Computed values

According to r2SCAN meta-GGA, V5Ga (space group No. 65) has a Bader volume averaged over V sites of 13.0 Å^3 and a Bader volume averaged over Ga sites of 17.3 Å^3.
According to r2SCAN meta-GGA, ErPt4In (space group No. 216) has a Bader volume averaged over Er sites of 14.6 Å^3, a Bader volume averaged over Pt sites of 18.9 Å^3 and a Bader volume averaged over In sites of 17.7 Å^3.
According to r2SCAN+rVV10, TmTe2 (space group No. 129) has a Bader volume averaged over Tm sites of 16.4 Å^3 and a Bader volume averaged over Te sites of 33.7 Å^3.
At the r2SCAN+rVV10 level, Sr2U(SeH)Se4 (space group No. 36) shows a Bader volume averaged over Sr sites of 19.3 Å^3, a Bader volume averaged over U sites of 19.9 Å^3, a Bader volume averaged over H sites of 6.2 Å^3 and a Bader volume averaged over Se sites of 33.8 Å^3.
According to r2SCAN meta-GGA, CuAu4ZnAl2 (space group R-3m) has a Bader volume averaged over Cu sites of 11.3 Å^3, a Bader volume averaged over Au sites of 21.9 Å^3, a Bader volume averaged over Zn sites of 11.1 Å^3 and a Bader volume averaged over Al sites of 6.7 Å^3.
At the r2SCAN meta-GGA level, Ca2IrPd3As4 (space group P-4m2) shows a Bader volume averaged over Ca sites of 13.8 Å^3, a Bader volume averaged over Ir sites of 22.5 Å^3, a Bader volume averaged over Pd sites of 19.7 Å^3 and a Bader volume averaged over As sites of 19.7 Å^3.
At the r2SCAN meta-GGA level, LaFeGa (space group No. 12) shows a Bader volume averaged over La sites of 24.2 Å^3, a Bader volume averaged over Fe sites of 17.4 Å^3 and a Bader volume averaged over Ga sites of 23.2 Å^3.
At the r2SCAN meta-GGA level, Rh2GeSb (space group No. 26) shows a Bader volume averaged over Rh sites of 17.3 Å^3, a Bader volume averaged over Ge sites of 15.0 Å^3 and a Bader volume averaged over Sb sites of 18.6 Å^3.